Calculated properties

We ran r²SCAN+rVV10 on TaBe4C3 (space group R-3m) and found that its calculated density is 6.69 g cm⁻³, its formation energy with respect to competing phases is 45 meV per atom, its cohesive energy is 6.24 eV per atom and its density of states at the Fermi level is 0.13 per eV per atom.
We ran r²SCAN+rVV10 on FeIBrF (space group P-4m2) and found that its calculated density is 4.81 g cm⁻³, its formation energy with respect to competing phases is 31 meV per atom and its cohesive energy is 3.36 eV per atom.
As measured, unstrained CsAu (CsCl type, Pm-3m) has a density of 7.065 g/cm³. We ran DFT-PBEsol on CsAu (space group Pm-3m) (ε_biax = -0.5% in the (001) plane) and found that its calculated density is 7.712 g cm⁻³, its nearest-neighbor distance averaged over all atoms is 3.587 Å, its minimum first-shell distance around Cs is 3.587 Å, its longest center-to-vertex distance in the Cs coordination polyhedron is 3.587 Å and its strain perpendicular to the (001) plane is 0.539 %.
We ran DFT-PBE on LiYPd2 (space group Fm-3m) and found that its calculated density is 6.94 g cm⁻³, its cohesive energy is 3.98 eV per atom and its density of states at the Fermi level is 0.42 per eV per atom.
When Na4AgWO6 (space group C2/m) is calculated with DFT-r2SCAN, the calculated density is 5.49 g cm⁻³, the formation energy with respect to competing phases is 41 meV per atom and the cohesive energy is 4.48 eV per atom.
When ReAuP4 (space group C2/m) is calculated with DFT-r2SCAN, the calculated density is 8.18 g cm⁻³, the cohesive energy is 4.31 eV per atom and the density of states at the Fermi level is 0.022 per eV per atom.
When Y2MgGeO6 (space group R3) is calculated with DFT-r2SCAN, the calculated density is 5.58 g cm⁻³, the formation energy with respect to competing phases is 51 meV per atom and the cohesive energy is 6.18 eV per atom.
When ThHfTe5 (space group P21/m) is calculated with r²SCAN+rVV10, the calculated density is 7.35 g cm⁻³ and the cohesive energy is 4.70 eV per atom.